Calculated properties

When WO₃(001)/HfS₃(001) is calculated with r²SCAN+rVV10, the work of separation is 0.15 J/m², the shortest distance across is 3.08 Å and the interface dipole is 0.43 eV. When AgBrF₃ (space group P1, triclinic) is calculated with r²SCAN+rVV10 shifted to the HSE06 gap, the calculated onset above band gap is 0.02 eV, the onset of direct absorption at 10 per μm is 1.84 eV and the efficiency of an ideal solar cell 0.5 μm thick by direct absorption is 26.3 %. When C18H15AlCl3P (space group P-1) is calculated with r²SCAN+rVV10, the mean electron mass is 9.40 m_e. When a (111)-oriented surface of L21 Ni₂ZrSn (Zr-terminated, with Ni beneath) is calculated with r²SCAN, the work function is 2.87 eV.